Computed values

We ran DFT-r2SCAN on IrZn3 [P63/mmc] and found that its theoretical SOC-corrected band gap is 0.00 eV.

We ran r2SCANh on LiSr2Al(CN2)4 [Pban, No. 50] and found that its theoretical SOC-corrected band gap is 5.23 eV, its density is 3.02 g cm⁻³ and its energy above the lowest-energy combination of other phases is 49 meV atom⁻¹.

When SrAl2Sn2 [P-3m1, No. 164] is calculated with DFT-HSE06, the theoretical SOC-corrected band gap is 0.00 eV.

We ran DFT-r2SCAN on WMo3 [P2/m] and found that its theoretical SOC-corrected band gap is 0.00 eV.

We ran DFT-r2SCAN on Sc6HfS8 [Fm-3m, No. 225] and found that its theoretical SOC-corrected band gap is 0.00 eV.

When ZnHf4N3 [P63/mmc] is calculated with DFT-r2SCAN, the theoretical SOC-corrected band gap is 0.00 eV.

We ran DFT-r2SCAN on CaY2Ir9 [R-3m, No. 166] and found that its theoretical SOC-corrected band gap is 0.00 eV.

When In12GeBi3 [P4/mmm, No. 123] is calculated with DFT-r2SCAN, the theoretical SOC-corrected band gap is 0.00 eV.

When Sb32O47Se [P1, No. 1] is calculated with r2SCANh, the theoretical SOC-corrected band gap is 2.90 eV, the density is 5.54 g cm⁻³ and the energy above the lowest-energy combination of other phases is 30 meV atom⁻¹.

We ran DFT-HSE06 on Rb8I4Br3Cl [R-3m, No. 166] and found that its theoretical SOC-corrected band gap is 4.54 eV.

We ran r2SCAN+rVV10 on Au2Bi3 [C2/c] and found that its theoretical SOC-corrected band gap is 0.00 eV.

We ran DFT-HSE06 on a randomly substituted solid solution of Sr0.75Ca2.25SiO [Pnma, No. 62] and found that its theoretical SOC-corrected band gap is 0.57 eV and its theoretical bandgap bowing coefficient b is 0.18 eV.

We ran DFT-r2SCAN on ZrV14W [Cmmm, No. 65] and found that its theoretical SOC-corrected band gap is 0.00 eV.

When La3Zn2Sn [P-3m1, No. 164] is calculated with DFT-r2SCAN, the theoretical SOC-corrected band gap is 0.00 eV.

When La6As2Te3Se [C2/m, No. 12] is calculated with DFT-HSE06, the theoretical SOC-corrected band gap is 0.00 eV.

We ran DFT-r2SCAN on TaVC [P3m1, No. 156] and found that its theoretical SOC-corrected band gap is 0.00 eV.

We ran DFT-HSE06 on FeSb4O12 [P1, No. 1] and found that its theoretical SOC-corrected band gap is 2.14 eV.

When a randomly substituted solid solution of Cu2Cd0.375Zn0.625GeS4 [Pmn21, No. 31] is calculated with DFT-HSE06, the theoretical SOC-corrected band gap is 1.72 eV and the theoretical bandgap bowing coefficient b is 0.02 eV.

We ran r2SCAN+rVV10 on Ag6TaVSe8 [P-4m2, No. 115] and found that its theoretical SOC-corrected band gap is 0.87 eV.

When Ta2CTeS [P3m1, No. 156] is calculated with r2SCAN+rVV10, the theoretical SOC-corrected band gap is 0.00 eV.

We ran DFT-r2SCAN on Zn2Ga10Sn [Fmmm, No. 69] and found that its theoretical SOC-corrected band gap is 0.00 eV.

When Pd2PtSi [Fmmm, No. 69] is calculated with DFT-r2SCAN, the theoretical SOC-corrected band gap is 0.00 eV.

We ran DFT-r2SCAN on Ba2SrPt2 [C2/m, No. 12] and found that its theoretical SOC-corrected band gap is 0.00 eV.

We ran DFT-r2SCAN on HfPd6Ag [P4/mmm, No. 123] and found that its theoretical SOC-corrected band gap is 0.00 eV.